First-principles data

With r²SCAN, we obtain for Nb$_{3}$Au$_{2}$ (space group I4/mmm) a highest lattice vibrational frequency of 248 cm-1, a first moment of the normalized phonon density of states of 143 cm-1, a Debye temperature from the first moment of the phonon density of states of 273 K, a widest phononic band gap of 0 cm-1, an energy of zero-point lattice vibrations of 26.5 meV per atom and a specific isochoric heat capacity c$_{v}$ at T = 298 K of 0.177 J/(g K).
With r²SCAN, we obtain for ScIn3S6 (space group R3) a one-dimensional rms displacement of Sc atoms at 298 K of 0.097 Å, a one-dimensional rms displacement of In atoms at 298 K of 0.101 Å and a one-dimensional rms displacement of S atoms at 298 K of 0.096 Å.
With r²SCAN, we obtain for AuAlCr4S8 (space group F-43m) an average partial charge on gold by Bader partitioning of 0.24 e, an average partial charge on aluminum by Bader partitioning of 2.33 e, an average partial charge on chromium by Bader partitioning of 1.40 e and an average partial charge on sulfur by Bader partitioning of -1.02 e.
With PBEsol+SOC, we obtain for LaPtGa6 (space group P4/mmm) a superconducting gap Δ of 0.059 meV, a London length λ$_{L}$ of 54 nm, a coherence length of 1600 nm, a γ (with electron-phonon mass enhancement) of 8.5 mJ/(K² mol of formula units), a N_↑(E$_{F}$) + N_↓(E$_{F}$) of 0.31 per eV per atom and an unscreened plasma energy ħω_pl of 4.4 eV.
Calculations on V$_{S}$ (q = 0) in bismuthinite (bismuth trisulfide) (S-rich growth conditions) with r²SCAN yield a defect formation energy of 1.81 eV.
Calculations on CaMg$_{2}$Au$_{3}$ (space group P4/mmm) with r²SCAN yield a D(E$_{F}$) with spin-orbit interaction of 0.36 per eV per atom.
With HSE, we obtain for MgGa2SiN4 (space group Pmn21) an E$_{form}$ of -0.90 eV atom⁻¹.
Calculations on K$_{2}$CdPbO$_{4}$ (space group I$\bar{4}$2m) with r²SCAN yield a calculated minimum direct band gap of 1.456 eV.
With r²SCAN, we obtain for a V$_{Y}$-Si$_{Y}$ pair in cubic yttrium(III) oxide (space group Ia$\bar{3}$) (remark: the host may rearrange around Si_Y–v_Y(-4); Si_Y–v_Y(-4) may not be converged) a transition level (-4/-2) above E$_{v}$ of 4.55 eV.
Calculations on KCu15InGa8Al7Te32 (space group P1) with HSEsol yield an E$_{form}$ of -0.42 eV atom⁻¹.
With GGA-PBEsol, we obtain for Ca4P2HI (space group R-3m) an E$_{form}$ of -1.18 eV atom⁻¹.
Calculations on Ti2GaN (space group R-3m) with BEEF-vdW yield an average volume per atom of 13.2 Å^3/atom.